First-principles data

Crystal; Space group; Case; Method; Remark; Result
tetragonal Mn-Au-Sn compound Mn4AuSn5; P4/mmm; -; r²SCAN; -; "spin polarization P close to the Fermi level -27.93 %; highest spin moment of any atom 3.520 Bohr magnetons"
hexagonal Fe-Pt compound FePt5; P-62m; (10-10) face, t_film = 4.1 Å; LDA; doubtful; spin polarization P close to the Fermi level -13.62 %
triclinic TaVSn2Se8 (tantalum vanadium tin selenide); P-1; -; MS-B86bl; -; "spin polarization P close to the Fermi level 31.16 %; highest spin moment of any atom 1.745 Bohr magnetons"
orthorhombic SrCuO2; -; Ru replacing Cu (RuCu), 1/8 substitution; BEEF-vdW; doubtful; "spin polarization P close to the Fermi level -11.36 %; total magnetic moment per cell 2.549 Bohr magnetons"
tetragonal Mn4FeCoGe2 (manganese iron cobalt germanide); P-4m2; superlattice period 2 + 2; GGA-PBEsol; doubtful: the average over energy may be far from the value at the Fermi level itself, and can even change the other way; spin polarization P close to the Fermi level 58.94 %
rhombohedral CaMnIn4Se8 (calcium manganese indium selenide); R3m; Ga replacing In (GaIn) (6-fold site), 1/8 substitution; GGA-PBEsol; -; spin polarization P close to the Fermi level 33.21 %
rhombohedral Co-Ag-Al compound CoAg3Al3; R3m; -; GGA-PBEsol; doubtful; spin polarization P close to the Fermi level -32.65 %